DFT results

When CoCr2Se3S (space group Cm) is calculated with DFT (r2SCAN), the isochoric heat capacity (50 K) is 39.2 J/(mol K), the isochoric heat capacity (100 K) is 100.1 J/(mol K), the isochoric heat capacity (200 K) is 147.7 J/(mol K), the isochoric heat capacity (298 K) is 161.7 J/(mol K), the isochoric heat capacity (600 K) is 171.5 J/(mol K) and the isochoric heat capacity (1000 K) is 173.6 J/(mol K). We ran DFT (r2SCAN) on VNa$_3$O$_3$S (space group R3c) and found that its isochoric heat capacity (50 K) is 36.8 J/(mol K), its isochoric heat capacity (100 K) is 91.2 J/(mol K), its isochoric heat capacity (200 K) is 142.4 J/(mol K), its isochoric heat capacity (298 K) is 164.0 J/(mol K), its isochoric heat capacity (600 K) is 187.2 J/(mol K) and its isochoric heat capacity (1000 K) is 195.2 J/(mol K). When CaSc2O4 (space group Fd-3m) is calculated with DFT (r2SCAN), the isochoric heat capacity (50 K) is 10.5 J/(mol K), the isochoric heat capacity (100 K) is 44.8 J/(mol K), the isochoric heat capacity (200 K) is 105.7 J/(mol K), the isochoric heat capacity (298 K) is 135.8 J/(mol K), the isochoric heat capacity (600 K) is 163.1 J/(mol K) and the isochoric heat capacity (1000 K) is 170.1 J/(mol K). When IrCs$_4$O$_4$ (space group C2/m) is calculated with DFT (r2SCAN), the isochoric heat capacity (50 K) is 99.0 J/(mol K), the isochoric heat capacity (100 K) is 144.0 J/(mol K), the isochoric heat capacity (200 K) is 181.8 J/(mol K), the isochoric heat capacity (298 K) is 198.9 J/(mol K), the isochoric heat capacity (600 K) is 216.9 J/(mol K) and the isochoric heat capacity (1000 K) is 221.4 J/(mol K). When Bi$_2$SmO$_4$Br (space group P4/mmm) is calculated with DFT (r2SCAN), the isochoric heat capacity (50 K) is 53.6 J/(mol K), the isochoric heat capacity (100 K) is 97.6 J/(mol K), the isochoric heat capacity (200 K) is 148.8 J/(mol K), the isochoric heat capacity (298 K) is 172.0 J/(mol K), the isochoric heat capacity (600 K) is 192.0 J/(mol K) and the isochoric heat capacity (1000 K) is 196.8 J/(mol K). When Co$_3$Rb$_2$S$_4$ (space group Ibam) is calculated with DFT (r2SCAN), the isochoric heat capacity (50 K) is 74.7 J/(mol K), the isochoric heat capacity (100 K) is 137.7 J/(mol K), the isochoric heat capacity (200 K) is 191.7 J/(mol K), the isochoric heat capacity (298 K) is 207.9 J/(mol K), the isochoric heat capacity (600 K) is 220.5 J/(mol K) and the isochoric heat capacity (1000 K) is 223.2 J/(mol K). We ran r2SCAN+rVV10 on MnBi$_2$S$_4$ (space group Fd$\bar{3}$m) and found that its isochoric heat capacity (50 K) is 59.5 J/(mol K), its isochoric heat capacity (100 K) is 113.4 J/(mol K), its isochoric heat capacity (200 K) is 153.3 J/(mol K), its isochoric heat capacity (298 K) is 164.5 J/(mol K), its isochoric heat capacity (600 K) is 172.2 J/(mol K) and its isochoric heat capacity (1000 K) is 173.6 J/(mol K). When ilmenite-type TiSnO3 (space group R-3) is calculated with r2SCAN+rVV10, the isochoric heat capacity (50 K) is 17.5 J/(mol K), the isochoric heat capacity (100 K) is 41.0 J/(mol K), the isochoric heat capacity (200 K) is 77.0 J/(mol K), the isochoric heat capacity (298 K) is 97.0 J/(mol K), the isochoric heat capacity (600 K) is 116.0 J/(mol K) and the isochoric heat capacity (1000 K) is 121.5 J/(mol K).